r2SCAN predicts that GaCo5 (space group C2/m) has an elastic constant C11 of 328 GPa, an elastic constant C12 of 139 GPa, an elastic constant C13 of 96.7 GPa, an elastic constant C22 of 328 GPa, an elastic constant C23 of 96.9 GPa and an elastic constant C33 of 373 GPa.
PBEsol, at the ground state's structure gives LaNaP2S6 (space group P-31c) an estimated energy separation from the Ce³⁺ 5d state to the conduction band minimum of 0.37 eV.